[r2SCAN + spin-orbit coupling] HfAuGa (space group #187), conduction electrons (remark: The undoped crystal's own electrons and holes change the coefficient by 10 μV/K or more up to 10²¹ per cm³ at 300 K, up to 10²¹ at 600 K and up to 10²¹ at 900 K, and the second set's often at heavier doping and lower temperature too. Those values hang on the overlap, and on giving electrons and holes the same relaxation time. HSE06 gives these bands no gap): Seebeck coefficient at 300 K and a carrier concentration of 1e+18 cm⁻³ = -16 uV/K, Seebeck coefficient at 300 K and a carrier concentration of 1e+19 cm⁻³ = -16 uV/K, Seebeck coefficient at 300 K and a carrier concentration of 1e+20 cm⁻³ = -16 uV/K, Seebeck coefficient at 300 K and a carrier concentration of 1e+21 cm⁻³ = -14 uV/K
[r2SCAN + spin-orbit coupling] Ba₃GeO₅ (space group #140), conduction electrons: Seebeck coefficient at 300 K and a carrier concentration of 1e+18 cm⁻³ = -393 uV/K, Seebeck coefficient at 300 K and a carrier concentration of 1e+19 cm⁻³ = -205 uV/K, Seebeck coefficient at 300 K and a carrier concentration of 1e+20 cm⁻³ = -89 uV/K, Seebeck coefficient at 300 K and a carrier concentration of 1e+21 cm⁻³ = -85 uV/K
[r2SCAN + spin-orbit coupling] Mg(IO₃)₂ (space group #4), valence-band holes (remark: The holes are so heavy that they may hop rather than move in bands, which the calculation assumes): Seebeck coefficient at 300 K and a carrier concentration of 1e+18 cm⁻³ = 729 uV/K, Seebeck coefficient at 300 K and a carrier concentration of 1e+19 cm⁻³ = 530 uV/K, Seebeck coefficient at 300 K and a carrier concentration of 1e+20 cm⁻³ = 334 uV/K, Seebeck coefficient at 300 K and a carrier concentration of 1e+21 cm⁻³ = 155 uV/K
[r2SCAN + spin-orbit coupling] ZrRh₃B (space group #221), valence-band holes (remark: The undoped crystal's own electrons and holes change the coefficient by 10 μV/K or more up to 10²⁰ per cm³ at 300 K, up to 10²⁰ at 600 K and up to 10²¹ at 900 K, and the second set's often at heavier doping and lower temperature too. Those values, of which some even have their sign reversed, hang on the overlap, and on giving electrons and holes the same relaxation time. r2SCAN can close a real gap. HSE06 gives these bands no gap): Seebeck coefficient at 300 K and a carrier concentration of 1e+18 cm⁻³ = -11 uV/K, Seebeck coefficient at 300 K and a carrier concentration of 1e+19 cm⁻³ = -10 uV/K, Seebeck coefficient at 300 K and a carrier concentration of 1e+20 cm⁻³ = 6 uV/K, Seebeck coefficient at 300 K and a carrier concentration of 1e+21 cm⁻³ = 69 uV/K
[HSE06 + spin-orbit coupling] NaYTiO4 (space group Pbcm), holes: Seebeck coefficient at 300 K and a carrier concentration of 1e+18 cm⁻³ = 558 uV/K, Seebeck coefficient at 300 K and a carrier concentration of 1e+19 cm⁻³ = 359 uV/K, Seebeck coefficient at 300 K and a carrier concentration of 1e+20 cm⁻³ = 160 uV/K, Seebeck coefficient at 300 K and a carrier concentration of 1e+21 cm⁻³ = 42 uV/K
[r2SCAN + spin-orbit coupling] sodalite-type Sr₄Al₆O₁₂Se, valence-band holes (remark: The holes are so heavy that they may hop rather than move in bands, which the calculation assumes): Seebeck coefficient at 300 K and a carrier concentration of 1e+18 cm⁻³ = 783 uV/K, Seebeck coefficient at 300 K and a carrier concentration of 1e+19 cm⁻³ = 584 uV/K, Seebeck coefficient at 300 K and a carrier concentration of 1e+20 cm⁻³ = 385 uV/K, Seebeck coefficient at 300 K and a carrier concentration of 1e+21 cm⁻³ = 179 uV/K
[r2SCAN + spin-orbit coupling] Ca(NH₂)₂ (space group #14), conduction electrons: Seebeck coefficient at 300 K and a carrier concentration of 1e+18 cm⁻³ = -397 uV/K, Seebeck coefficient at 300 K and a carrier concentration of 1e+19 cm⁻³ = -207 uV/K, Seebeck coefficient at 300 K and a carrier concentration of 1e+20 cm⁻³ = -65 uV/K
[r2SCAN + spin-orbit coupling] SnGeO₃ (space group #148), conduction electrons: Seebeck coefficient at 300 K and a carrier concentration of 1e+18 cm⁻³ = -637 uV/K, Seebeck coefficient at 300 K and a carrier concentration of 1e+19 cm⁻³ = -439 uV/K, Seebeck coefficient at 300 K and a carrier concentration of 1e+20 cm⁻³ = -242 uV/K, Seebeck coefficient at 300 K and a carrier concentration of 1e+21 cm⁻³ = -64 uV/K